DFT results

C8H5NO6 [C2/c] | r2SCAN+rVV10 | electrons per atom (filled shells, C 2p): 2.5 | band centre from the valence band top (filled shells, C 2p): -4.42 eV | electrons per atom (filled shells, H 1s): 0.6 | band centre from the valence band top (filled shells, H 1s): -5.66 eV | electrons per atom (filled shells, O 2p): 4.5 | band centre from the valence band top (filled shells, O 2p): -3.34 eV
WMoZrO8 [Cm], at 12 gigapascals | PBEsol | computed smallest direct gap: 3.190 eV
Sr2Au6GaSn [Pmmn] | r²SCAN | nearest neighbours (Au–Ga): 2.54 Å | nearest neighbours (Au–Sn): 2.70 Å | nearest neighbours (Sr–Au): 3.26 Å
SrBa3O4 [Pm-3m] | r²SCAN | energy above hull: 36 meV/atom | cohesive energy: 5.19 eV/atom | density: 5.74 g/cm³
V2La2C3 [C2/m] | r²SCAN | volume: 16.0 Å³/atom
Bi3LaTe6 [P21/m] | r2SCAN+rVV10 (remark: without LO-TO splitting) | highest zone-center phonon: 147 cm-1
W5Se4S6 [R3m] | HSE06 | computed band gap: 1.27 eV
YPSe3S [P-1], fluorine atom occupying a selenium lattice site, 2i site at (0.08, 0.04, 0.73), under the growth conditions most favorable for the defect | r2SCAN+rVV10 with HSE06 band edges | formation energy with Fermi level in mid gap: 1.32 eV